formula & space group & functional & result \\
\hline
Mg$_{5}$N$_{2}$TeBr$_{2}$ & I4/mmm, #139 & r2SCAN+rVV10 & conventional cell volume (Z = 2) 378.8 Å³ \\
SmMnSi & P4/nmm & PBEsol & conventional cell volume (6 atoms) 110.4 Å³; volume per atom 18.39 Å³ \\
Cu3Au-type Au$_{3}$Pd & - & MACE-MPA-0 (machine-learned potential) & conventional cell volume (Z = 1) 69.37 Å³; volume per atom 17.34 Å³ \\
TiH$_{2}$ & P4$_{2}$/mnm, #136 & PBE & conventional cell volume (6 atoms) 48.87 Å³ \\
Mg$_{2}$AgCa$_{3}$ & P4/mmm, #123 & LAK & conventional cell volume 179.0 Å³; number of atoms in the cell 6 \\
B20 CoSi & P2$_{1}$3, #198 & PET-OMAD-S (machine-learned potential) & conventional cell volume 84.30 Å³; number of atoms in the cell 8 \\
Ir$_{2}$Rh & P$\bar{3}$m1, #164 & PBEsol & conventional cell volume (Z = 1) 41.59 Å³ \\
Al$_{2}$InAs$_{3}$ & I$\bar{4}$m2, #119 & PBEsol & conventional cell volume (Z = 2) 294.6 Å³; volume per atom 24.55 Å³ \\
IrSc$_{2}$O$_{6}$ & P4$_{2}$/mnm, #136 & r2SCAN & conventional cell volume (Z = 2) 209.8 Å³; volume per atom 11.65 Å³ \\
Co$_{3}$V & P6$_{3}$/mmc, #194 & MACE-MPA-0 (a learned potential that was trained on PBE), at its own relaxed structure and not DFT's & conventional cell volume 263.0 Å³; number of atoms in the cell 24; volume per atom 10.96 Å³ \\
CoIrFe$_{4}$Ge$_{2}$ & P$\bar{4}$m2, #115 & r2SCAN & conventional cell volume (8 atoms) 97.63 Å³; volume per atom 12.20 Å³ \\
Cr & Im$\bar{3}$m, #229 & PBE & conventional cell volume (2 atoms) 23.10 Å³; volume per atom 11.55 Å³ \\
SnGaRh$_{2}$Ta$_{8}$ & P422, #89 & r2SCAN+rVV10 & conventional cell volume (Z = 1) 208.9 Å³; volume per atom 17.41 Å³ \\
FeBiNa$_{2}$O$_{4}$ & P2/m, #10 & PBEsol & conventional cell volume 101.7 Å³; number of atoms in the cell 8 \\
MnCaSiH & P4/nmm, #129 & r2SCAN & conventional cell volume 125.7 Å³; number of formula units Z 2 \\
BiSe$_{2}$ & C2/m, #12 & r2SCAN+rVV10 & conventional cell volume 667.9 Å³; number of formula units Z 8 \\
PuBr$_{2}$Cl$_{6}$ & C2/c, #15 & r2SCAN+rVV10 & conventional cell volume 1128 Å³; number of atoms in the cell 36 \\
BaNb4O6 & P4/mmm & PBEsol & conventional cell volume 141.8 Å³; number of formula units Z 1; volume per atom 12.89 Å³ \\
NbW$_{2}$CrC$_{4}$ & Pmm2, #25 & SCAN & conventional cell volume 81.11 Å³; number of atoms in the cell 8 \\
SnInZn$_{2}$Ba & I$\bar{4}$m2, #119 & PBEsol & conventional cell volume 244.1 Å³; number of atoms in the cell 10; volume per atom 24.41 Å³ \\
ScSrS$_{2}$ & R$\bar{3}$m, #166 & r2SCAN & conventional cell volume (hexagonal axes, Z = 3) 261.4 Å³; volume per atom 21.78 Å³ \\
TiHf$_{4}$CN$_{4}$ & R3m, #160 & PBEsol & conventional cell volume (hexagonal axes, Z = 3) 333.9 Å³ \\
NiLiO$_{2}$ & P2$_{1}$/c, #14 & r2SCAN+U & conventional cell volume (16 atoms) 134.4 Å³; volume per atom 8.400 Å³ \\
Mo$_{2}$SrBaO$_{8}$ & P$\bar{3}$m1, #164 & HSE06 & conventional cell volume 242.3 Å³; number of formula units Z 1 \\
Ba2LaNbO6 & Fm-3m & MACE-MPA-0 (machine-learned potential) & conventional cell volume 675.8 Å³; number of formula units Z 4 \\
TlAg$_{2}$KSe$_{2}$ & P$\bar{3}$m1, #164 & TPSSh & conventional cell volume (Z = 1) 161.9 Å³ \\
SrPbLa4O8 & Amm2 & PBE & conventional cell volume (28 atoms) 504.1 Å³ \\
Ti$_{4}$H$_{7}$ & P$\bar{4}$3m, #215 & PBE & conventional cell volume 85.14 Å³; number of formula units Z 1; volume per atom 7.740 Å³ \\
ZrHf$_{5}$O$_{3}$ & R3, #146 & MS-B86bl & conventional cell volume (hexagonal axes, Z = 3) 415.2 Å³ \\
Cr$_{2}$Ta & P6$_{3}$/mmc, #194 & PBE & conventional cell volume 166.8 Å³; number of formula units Z 4; volume per atom 13.90 Å³ \\
Fe$_{2}$O$_{3}$ & C2/m, #12 & r2SCAN+U & conventional cell volume 221.8 Å³; number of formula units Z 4 \\
Sn$_{2}$TiZr$_{5}$ & I4/mmm, #139 & HSE06 & conventional cell volume 343.9 Å³; number of formula units Z 2; volume per atom 21.49 Å³ \\